formula & symmetry & system & method & computed band-gap energy [eV] \\
\hline
ZnCd$_{4}$Se$_{2}$Te$_{3}$ & Cm & - & HSE12 & 1.51 \\
AgBS2 & I-42d & -2% biaxial strain in the (001) plane & hybrid DFT (HSE06) & 3.00 \\